Calculated properties

Formula & Space group & Theory & Remark & Result \\
\hline
ZrCl & R-3m, No. 166 & vdW-DF3-opt2 & - & unit-cell volume (hexagonal axes) 267.0 Å³; number of formula units Z 6; volume per atom 22.25 Å³ \\
WTiO4 & I-4m2, No. 119 & MACE-MPA-0 (machine-learned potential) & doubtful: it relaxed to a cell whose proportions differ from the given one's by over 8% & volume of the conventional unit cell (12 atoms) 152.2 Å³; volume per atom 12.68 Å³ \\
RhSi & P2_1/c, No. 14 & MACE-MPA-0 (a learned potential that was trained on PBE), at its own relaxed structure and not DFT's & - & volume of the conventional unit cell (8 atoms) 107.4 Å³ \\
Mg3Zn3TeSe5 & P31m, No. 157 & AM05 & - & unit cell volume 306.7 Å³; number of atoms in the cell 12 \\
Ag3VSe4 & P-43m, No. 215 & AM05 & - & unit cell volume (8 atoms) 224.1 Å³; volume per atom 28.02 Å³ \\
D022 TaAl3 & I4/mmm, No. 139 & optB86b-vdW & - & cell volume V 126.2 Å³; number of formula units Z 2 \\
MoSi3C4 & P3m1 & GFN1-xTB (tight binding) & - & volume of the unit cell (Z = 1) 96.03 Å³ \\
AgSbF2Br2 & P4mm, No. 99 & PBE+D3(BJ) & - & volume of the conventional unit cell (6 atoms) 126.8 Å³ \\
scheelite-type LiHoF4 & - & HSE06 & - & volume of the unit cell 283.4 Å³; number of atoms in the cell 24 \\
BeSnSb2 & I-42d, No. 122 & r2SCAN & - & conventional cell volume 452.2 Å³; number of formula units Z 4 \\
Mg3Pd2Au4Zn3 & Imm2, No. 44 & HSE06 & - & conventional cell volume 386.2 Å³; number of atoms in the cell 24 \\
FeBr2 & C2/m, No. 12 & r2SCAN+U+rVV10 & - & unit-cell volume (6 atoms) 153.0 Å³ \\